cubic Li₂Pd₃B in #212 by r2SCAN0 -> unit cell volume (Z = 4) 307.0 Å³
monoclinic Mg₄Ge₂SnSiN₈ in #5 by HSE -> volume of the conventional unit cell 380.6 Å³, number of formula units Z 2, volume per atom 11.89 Å³
CsRbNi12In14 in P2/m by r2SCAN+rVV10 -> conventional cell volume 1122 Å³, number of formula units Z 2
trigonal TiPtS₂Se₂ in #164 by rev-vdW-DF2 -> unit cell volume 123.0 Å³, number of atoms in the cell 6
ZrPdP in Pnma by r²SCAN -> volume of the conventional unit cell 191.0 Å³, number of atoms in the cell 12
Ag4Cd2InGa in Cmmm by r2SCAN+SOC -> volume of the unit cell 298.3 Å³, number of formula units Z 2
tetragonal MnZnGe in #129 by r²SCAN -> unit cell volume (6 atoms) 93.24 Å³
orthorhombic MgZn₃Se₄ in #31 by r²SCAN -> unit cell volume 378.2 Å³, number of formula units Z 2
monoclinic TiVSi₂C₄ in #6 by AM05 -> unit cell volume (8 atoms) 90.37 Å³
trigonal AlP₂N₃ in #156 by PBE+D3(BJ) -> volume of the unit cell (12 atoms) 129.3 Å³, volume per atom 10.78 Å³
orthorhombic CdMgTe₂ in #25 by MACE-MPA-0 (machine-learned potential) -> unit cell volume 428.4 Å³, number of formula units Z 3
YF3 in Pnma by GGA-PBE -> unit-cell volume 207.2 Å³, number of formula units Z 4
CoPdNi2 in R3m by HISS (remark: doubtful: the cell isn't fully relaxed) -> unit cell volume (hexagonal axes, 12 atoms) 155.5 Å³
monoclinic Cd₃Se₂S in #9 by HSE -> cell volume V 666.5 Å³, number of formula units Z 4
orthorhombic palladium disulfide by rev-vdW-DF2 -> volume of the conventional unit cell (12 atoms) 230.2 Å³, volume per atom 19.18 Å³
tetragonal EuAg₂Si₂ in #139 by PET-OMat-S (machine-learned potential) -> volume of the conventional unit cell 196.9 Å³, number of atoms in the cell 10
BaB2F8 in P-3m1 by r2SCAN+rVV10 -> unit-cell volume 146.4 Å³, number of atoms in the cell 11
orthorhombic Nb₂CoRu₃ in #65 by r²SCAN -> cell volume 172.5 Å³, number of formula units Z 2
cubic ZrVNi₄ in #216 by r²SCAN -> cell volume (24 atoms) 308.4 Å³
Zr3N4 in I-43d by r²SCAN -> conventional cell volume 443.9 Å³, number of atoms in the cell 28, volume per atom 15.86 Å³
KSc3O5 in C2/m by r2SCAN+rVV10 -> unit-cell volume 516.2 Å³, number of atoms in the cell 36
cubic SrIn in #221 by r²SCAN -> volume of the conventional unit cell (Z = 1) 66.92 Å³
diboron trisulfide-I by HSE06+D3 -> unit cell volume 764.4 Å³, number of atoms in the cell 40
NaBa2InS4 in Ama2 by r2SCAN+rVV10 -> volume of the unit cell 829.4 Å³, number of formula units Z 4